trigonal Ga2Se (P-3) by r2SCAN+rVV10 => cell volume (72 atoms) 1647 Å³
Ga5AlN4As2 (P3m1) by r²SCAN => cell volume (12 atoms) 174.3 Å³
tetragonal LaPdIn3 (I4mm) by GGA-PBEsol => unit cell volume 242.2 Å³, number of formula units Z 2
orthorhombic PdSe2 (Pbca) by optB86b-vdW => conventional cell volume 241.0 Å³, number of atoms in the cell 12
tetragonal ZrTi3N4 (I4/mmm) by SevenNet-0 (machine-learned potential) => unit cell volume (16 atoms) 165.7 Å³
tetragonal Sr2CoO2Cl2 (I4/mmm) by r2SCAN+rVV10 => conventional cell volume 243.6 Å³, number of atoms in the cell 14
orthorhombic ScTiPt2 (Amm2) by GGA-PBEsol => cell volume (8 atoms) 133.9 Å³
tetragonal Ti2CN (P4/mmm) by GGA-PBEsol => cell volume 38.27 Å³, number of formula units Z 1
α′-CoFe by GGA-PBEsol => unit cell volume 22.18 Å³, number of formula units Z 1
cubic La(BH4)3 (Fm-3c) by r²SCAN => unit cell volume (Z = 8) 1588 Å³, volume per atom 12.41 Å³
rhombohedral ReSeTe (R3m) by PBE+D3(BJ) => unit-cell volume (hexagonal axes) 191.6 Å³, number of formula units Z 3, volume per atom 21.29 Å³
tetragonal Ti4NiPd (P4/mmm) by r²SCAN => unit-cell volume (6 atoms) 91.14 Å³, volume per atom 15.19 Å³
rhombohedral Hf4TiC2N3 (R3m) by GGA-PBEsol => unit-cell volume (hexagonal axes) 340.6 Å³, number of atoms in the cell 30
trigonal Al4PSb3 (P3m1) by LDA => unit cell volume 209.2 Å³, number of atoms in the cell 8
B19 MoRh by PBEsol+SOC => conventional cell volume 57.00 Å³, number of formula units Z 2
LiBe2BS4 (Pc) by r²SCAN => unit cell volume (Z = 2) 234.2 Å³